Computed values

When a Ga7Te10(01-12) [R32]/AlGaAs2(112) [P-4m2] [zincblende (110)] stack is calculated with r²SCAN+rVV10, the work of separation is 0.602 J/m², the shortest distance across is 2.47 Å and the interface dipole is 0.260 eV.

When Fm-3m NaBr(110) on P63mc ZnS(10-10) [4H polytype] is calculated with r²SCAN+rVV10, the work of separation is 0.371 J/m², the shortest distance across is 2.51 Å and the interface dipole is -0.963 eV.

When P42/nmc ZrO2(001) on Fd-3m Gd2Ti2O7(100) is calculated with r²SCAN+rVV10, the work of separation is 1.98 J/m², the shortest distance across is 1.97 Å and the interface dipole is 0.579 eV.

When Pm-3m TiRu(111) on Fm-3m Au(111) is calculated with r²SCAN+rVV10, the work of separation is 3.37 J/m², the shortest distance across is 2.61 Å and the contact potential is -0.910 eV.

We ran r²SCAN+rVV10 on a Sm(0001) [P6_3/mmc]/CuAl2(110) [I4/mcm] stack and found that its work of separation is 2.68 J/m², its shortest distance across is 2.83 Å and its contact potential is -1.10 eV.

When Cmc21 SrBi2Ta2O9(100) on I-4 ZnGa2Se4(100) is calculated with r²SCAN+rVV10, the work of separation is 0.79 J/m², the shortest distance across is 1.92 Å and the interface dipole is -0.59 eV.

We ran r²SCAN+rVV10 on a TaAs2(10-1) [C2/m]/Lu2SiO5(20-1) [C2/c] stack (remark: this method failed a lab check: work of separation) and found that its work of separation is 0.76 J/m².

We ran r²SCAN+rVV10 on a MgAs4(103) [P4_12_12]/Y2MoO6(100) [C2/c] stack, coincidence cell 2 and found that its work of separation is 0.883 J/m², its shortest distance across is 1.82 Å and its interface dipole is 0.383 eV.